Simulation summary

Ta2MoN3 in P-6 was studied in PBEsol, where its cell volume V equals 66.10 Å³ and its number of formula units Z equals 1.

shandite Co3InSnS2 was studied in PET-OMat-S (machine-learned potential), where its cell volume V (hexagonal axes, Z = 3) equals 330.4 Å³.

SiB2O5 in P21 was studied in PBE, where its cell volume V equals 159.8 Å³ and its number of formula units Z equals 2.

Within r2SCAN, SrW4Ge in Pmma is found to have a cell volume V of 973.4 Å³ and a number of atoms in the cell of 48.

Within HISS, Ta6Cr2MoCo3 in Immm is found to have a cell volume V (24 atoms) of 360.1 Å³.

LiZnSb in F-43m was studied in r2SCAN+rVV10, where its cell volume V equals 240.8 Å³ and its number of atoms in the cell equals 12.

TaAu4 in I4/mmm was studied in r2SCAN+D3(BJ), where its cell volume V equals 171.6 Å³ and its number of atoms in the cell equals 10.

Within r2SCAN, W31Pd in Fm-3m is found to have a cell volume V of 2033 Å³ and a number of atoms in the cell of 128.

Within MACE-MPA-0 (machine-learned potential), InNbO4 in P-4m2 is found to have a cell volume V of 69.95 Å³ and a number of formula units Z of 1.

Within r2SCAN, LiBC4N4 in P-43m is found to have a cell volume V of 165.4 Å³ and a number of atoms in the cell of 10.

α-Cr2O3 was studied in PBEsol, where its cell volume V (hexagonal axes) equals 280.5 Å³ and its number of atoms in the cell equals 30.

Within r2SCAN+rVV10, LiSbSe2 in Pnma is found to have a cell volume V (16 atoms) of 401.0 Å³.

ScPt2Zn in I4/mmm was studied in r2SCAN+SOC, where its cell volume V (Z = 2) equals 124.7 Å³ and its volume per atom equals 15.59 Å³.

Within SevenNet-0 (machine-learned potential), TiPtCu2 in Cmcm is found to have a cell volume V (Z = 4) of 223.0 Å³.

ordered Ga0.5Al0.5BO3 in R-3 was studied in HSE06, where its cell volume V (hexagonal axes, 30 atoms) equals 246.9 Å³ and its volume per atom equals 8.230 Å³.

Within PBEsol+D3, InZnGaAl2 in I4mm is found to have a cell volume V (10 atoms) of 184.3 Å³.